manganese tungsten nitride (MnWN2) (Pbcm)
functional: r2SCAN
calculated smallest valence-to-conduction band separation at the same k-point: 0.97 eV

Pd2AuSn (Fm-3m)
functional: SCAN
density of electronic states g(E) within roughly 0.4 eV on either side of the Fermi level: 0.376 states/eV per atom

YAlCO (P63mc)
functional: r2SCAN
K0: 163 GPa

Cu4SiP8 (I41/a), conduction electrons
functional: r2SCAN+SOC
300 K Seebeck coefficient when doped to 1e+18 carriers per cubic centimeter: -515 μV K⁻¹
300 K Seebeck coefficient when doped to 1e+19 carriers per cubic centimeter: -330 μV K⁻¹
300 K Seebeck coefficient when doped to 1e+20 carriers per cubic centimeter: -189 μV K⁻¹
300 K Seebeck coefficient when doped to 1e+21 carriers per cubic centimeter: -66 μV K⁻¹